DFT results

compound & symmetry & method & result \\
\hline
ZnLi4F7 & Cm, monoclinic & r2SCAN meta-GGA & total spin moment per formula unit 1.00 μB \\
GaSiCN & R3m & r2SCANh & M_tot per f.u. 0.00 μ_B \\